{"compound": "alpha-moly disilicide", "space_group": "#139", "system": "dilute Ti dopant", "method": "r²SCAN", "remark": "it replaces Mo", "heat of solution at saturation [eV]": 0.78, "change of volume [Å³ per solute atom]": 1.4}
{"compound": "Ta3AlC2 MAX phase", "system": "dilute Cu dopant", "method": "r²SCAN", "remark": "it replaces Al", "heat of solution at saturation [eV]": 1.04, "change of volume [Å³ per solute atom]": -0.4}
{"compound": "Cu2ZnGeTe4", "space_group": "I-42m", "system": "dilute Mn solute", "method": "r2SCAN+rVV10", "remark": "it replaces Zn", "heat of solution at saturation [eV]": 0.11, "change of volume [Å³ per solute atom]": 4.7, "solute moment [μB]": 4.3}